First-principles data

When PbCa4O5 (I4/m, #87) is calculated with TM (remark: doubtful), the directionally averaged hole effective mass (harmonic mean) is 0.483 m0.
When the (213) surface of TiBe4 (I4/mmm) is calculated with r2SCAN meta-GGA, the surface energy is 2.44 J/m2.